When Mg3VO4 (Cmmm) is calculated with r2SCAN+U, the C_v(50 K) is 4.8 J/(mol K), the C_v(100 K) is 36.0 J/(mol K), the C_v(200 K) is 110.4 J/(mol K), the C_v(298 K) is 149.6 J/(mol K), the C_v(600 K) is 184.8 J/(mol K) and the C_v(1000 K) is 194.4 J/(mol K).

When tetragonal La2Pt3InAl4 (P-4m2, #115) is calculated with DFT-r2SCAN, the distance to the convex hull is 49 meV per atom, the cohesive energy (E_coh) is 5.20 eV per atom, the total DOS at the Fermi energy is 0.57 per eV per atom, the unenhanced Sommerfeld coefficient γ is 13.4 mJ/(mol K²), the mass per unit volume is 8.85 g cm⁻³ and the ΔH_f (incl. SOC) is -1.025 eV per atom.

When Co5InSe8 (C2/m) is calculated with DFT-r2SCAN, the distance to the convex hull is 102 meV per atom, the cohesive energy (E_coh) is 3.60 eV per atom, the total DOS at the Fermi energy is 0.15 per eV per atom, the unenhanced Sommerfeld coefficient γ is 4.9 mJ/(mol K²) and the mass per unit volume is 6.64 g cm⁻³.

When tetragonal Ba2SrRuO6 (I4/m, #87) (-1.5% equibiaxial strain in (001), other strain components zero) is calculated with PBEsol+DMFT (remark: not the ground state), the Sommerfeld coefficient γ is 66.44 mJ/(mol K²).

We ran DFT-r2SCAN on monoclinic Sc5GeSe5 (C2/m, #12) and found that its distance to the convex hull is 0.0 meV per atom, its cohesive energy (E_coh) is 5.12 eV per atom, its total DOS at the Fermi energy is 0.23 per eV per atom, its unenhanced Sommerfeld coefficient γ is 5.9 mJ/(mol K²) and its mass per unit volume is 4.73 g cm⁻³.

When tetragonal Nb2Tl (I4/mmm, #139) is calculated with PBEsol+DMFT, the Sommerfeld coefficient γ is 5.841 mJ/(mol K²).

When the (11-20) surface of RuO3 (P6322) (4.7 Å film) is calculated with PBEsol+DMFT, the Sommerfeld coefficient γ is 9.796 mJ/(mol K²).

We ran DFT-r2SCAN on trigonal K3AgHg2F9 (P-3m1, #164) and found that its distance to the convex hull is 54 meV per atom, its cohesive energy (E_coh) is 3.03 eV per atom, its total DOS at the Fermi energy is 0.13 per eV per atom, its unenhanced Sommerfeld coefficient γ is 4.5 mJ/(mol K²), its mass per unit volume is 4.99 g cm⁻³ and its ΔH_f (incl. SOC) is -2.074 eV per atom.

We ran harmonic phonons (r2SCAN, with PBEsol+U's Born charges) on cubic LiTl2FeF6 (Fm-3m, #225) (element: Li) and found that its r2SCAN ratio of the top to the bottom of the first phonon gap (1 if gapless) is 1.05, its zero-point energy (r2SCAN) is 37.7 meV per atom, its phonon entropy at 298 K calculated with r2SCAN is 329 J/(mol K), its C_V(298 K) from r2SCAN harmonic phonons is 225 J/(mol K), its mean vibration frequency of lithium atoms with the r²SCAN meta-GGA is 211 cm^-1 and its r²SCAN average force constant of lithium is 21 N/m.

When tetragonal Ti2Mo2Ru (I4/mmm, #139) is calculated with DFT-r2SCAN, the distance to the convex hull is 0.0 meV per atom, the cohesive energy (E_coh) is 5.84 eV per atom, the total DOS at the Fermi energy is 0.44 per eV per atom, the unenhanced Sommerfeld coefficient γ is 5.15 mJ/(mol K²) and the mass per unit volume is 8.51 g cm⁻³.

When orthorhombic CrSbO4 (Cmmm, #65) is calculated with r2SCAN+U, the C_v(50 K) is 7.8 J/(mol K), the C_v(100 K) is 32.4 J/(mol K), the C_v(200 K) is 78.0 J/(mol K), the C_v(298 K) is 105.6 J/(mol K), the C_v(600 K) is 135.6 J/(mol K) and the C_v(1000 K) is 144.0 J/(mol K).

We ran r2SCAN, harmonic on MgSc2S3 (P-3m1) and found that its r2SCAN ratio of the top to the bottom of the first phonon gap (1 if gapless) is 1.04, its zero-point energy (r2SCAN) is 42.9 meV per atom and its phonon entropy at 298 K calculated with r2SCAN is 152.4 J/(mol K).

We ran DFT-r2SCAN on monoclinic Ba5Sr4In4 (Cm, #8) and found that its distance to the convex hull is 19 meV per atom, its cohesive energy (E_coh) is 2.47 eV per atom, its total DOS at the Fermi energy is 0.76 per eV per atom, its unenhanced Sommerfeld coefficient γ is 23.4 mJ/(mol K²) and its mass per unit volume is 4.34 g cm⁻³.

When TiN (P-6m2) is calculated with PBEsol+DMFT, the Sommerfeld coefficient γ is 8.732 mJ/(mol K²). In experiments on TiN (Fm-3m), the Sommerfeld coefficient is 2.5 mJ/(mol K²) (low-temperature specific heat).

When tetragonal NiAlCrO4 (P41, #76) is calculated with r2SCAN+U, the C_v(50 K) is 8.4 J/(mol K), the C_v(100 K) is 32.9 J/(mol K), the C_v(200 K) is 87.5 J/(mol K), the C_v(298 K) is 122.5 J/(mol K), the C_v(600 K) is 158.2 J/(mol K) and the C_v(1000 K) is 168.7 J/(mol K).

We ran r2SCAN+rVV10 on monoclinic PtVTe4 (P2/m, #10) and found that its distance to the convex hull is 84 meV per atom, its cohesive energy (E_coh) is 3.91 eV per atom, its total DOS at the Fermi energy is 0.40 per eV per atom, its unenhanced Sommerfeld coefficient γ is 5.58 mJ/(mol K²), its mass per unit volume is 8.08 g cm⁻³ and its ΔH_f (incl. SOC) is -0.395 eV per atom.

We ran DFT-r2SCAN on trigonal Ir2ZnSn2 (P-3m1, #164) and found that its distance to the convex hull is 47 meV per atom, its cohesive energy (E_coh) is 4.68 eV per atom, its total DOS at the Fermi energy is 0.36 per eV per atom, its unenhanced Sommerfeld coefficient γ is 4.20 mJ/(mol K²), its mass per unit volume is 12.62 g cm⁻³ and its ΔH_f (incl. SOC) is -0.209 eV per atom.

We ran DFT-r2SCAN on triclinic GaAl2B28 (P1, #1) and found that its distance to the convex hull is 7 meV per atom, its cohesive energy (E_coh) is 5.93 eV per atom, its total DOS at the Fermi energy is 0.03 per eV per atom, its unenhanced Sommerfeld coefficient γ is 2.2 mJ/(mol K²) and its mass per unit volume is 2.90 g cm⁻³.

We ran r2SCAN+rVV10 on tetragonal ZrTiGe2Te2 (P4mm, #99) and found that its distance to the convex hull is 9 meV per atom, its cohesive energy (E_coh) is 4.78 eV per atom, its total DOS at the Fermi energy is 0.22 per eV per atom, its unenhanced Sommerfeld coefficient γ is 3.12 mJ/(mol K²), its mass per unit volume is 6.83 g cm⁻³ and its ΔH_f (incl. SOC) is -0.770 eV per atom.

When tetragonal LaRu2Ga2B (P4/mmm, #123) is calculated with PBEsol+DMFT, the Sommerfeld coefficient γ is 4.968 mJ/(mol K²).

When hexagonal VW3Se6Te2 (P-6m2, #187) is calculated with PBEsol+DMFT, the Sommerfeld coefficient γ is 27.60 mJ/(mol K²).

We ran DFT-r2SCAN on tetragonal LaVO4 (P4/nbm, #125) and found that its vib. entropy (50 K) is 7.8 J/(mol K), its vib. entropy (100 K) is 31.8 J/(mol K), its vib. entropy (200 K) is 81.6 J/(mol K), its vib. entropy (298 K) is 122.4 J/(mol K), its vib. entropy (600 K) is 211.2 J/(mol K) and its vib. entropy (1000 K) is 283.8 J/(mol K).

We ran r2SCAN+rVV10 on orthorhombic Y3Bi2Te (Immm, #71) and found that its distance to the convex hull is 0.0 meV per atom, its cohesive energy (E_coh) is 4.74 eV per atom, its total DOS at the Fermi energy is 0.32 per eV per atom, its unenhanced Sommerfeld coefficient γ is 4.50 mJ/(mol K²), its mass per unit volume is 7.39 g cm⁻³ and its ΔH_f (incl. SOC) is -1.286 eV per atom.

We ran r2SCAN, quasi-harmonic to first order, at constant pressure, with the electrons' part, if any on rhombohedral InAl(BO3)2 (R-3, #148) and found that its C_p(300 K) from r2SCAN is 150 J/(mol K).

We ran PBEsol+DMFT on Ba2CuS3 (Immm) and found that its Sommerfeld coefficient γ is 1.746 mJ/(mol K²).

We ran PBEsol+DMFT on tetragonal TiV3Co8 (P-4m2, #115) and found that its Sommerfeld coefficient γ is 99.46 mJ/(mol K²).

When tetragonal NbCo4Ge3 (I4/mmm, #139) is calculated with PBEsol+DMFT, the Sommerfeld coefficient γ is 38.256 mJ/(mol K²).

When monoclinic Y4AsS2 (C2/m, #12) is calculated with DFT-r2SCAN, the distance to the convex hull is 111 meV per atom, the cohesive energy (E_coh) is 5.33 eV per atom, the total DOS at the Fermi energy is 0.45 per eV per atom, the unenhanced Sommerfeld coefficient γ is 7.35 mJ/(mol K²) and the mass per unit volume is 4.73 g cm⁻³.

When Cr3Si-type Nb3Pt is calculated with DFT-PBEsol, the average linear thermal expansion coefficient at room temperature is 6.413 ppm/°C, the Grüneisen constant γ at room temperature is 1.789, the C_p at room temperature is 99.28 J/(mol K) and the entropy at 298.15 K is 143.68 J/(mol K).

When monoclinic Ti6PdAl3 (P21/m, #11) is calculated with DFT-r2SCAN, the distance to the convex hull is 44 meV per atom, the cohesive energy (E_coh) is 4.68 eV per atom, the total DOS at the Fermi energy is 0.62 per eV per atom, the unenhanced Sommerfeld coefficient γ is 14.6 mJ/(mol K²) and the mass per unit volume is 4.85 g cm⁻³.

We ran DFT-r2SCAN on Ba3Al2F12 (Pnnm) and found that its vib. entropy (50 K) is 41 J/(mol K), its vib. entropy (100 K) is 129 J/(mol K), its vib. entropy (200 K) is 298 J/(mol K), its vib. entropy (298 K) is 428 J/(mol K), its vib. entropy (600 K) is 695 J/(mol K) and its vib. entropy (1000 K) is 904 J/(mol K).

When Ir2PtRhAl2 (P4mm) is calculated with PBEsol+DMFT, the Sommerfeld coefficient γ is 13.464 mJ/(mol K²).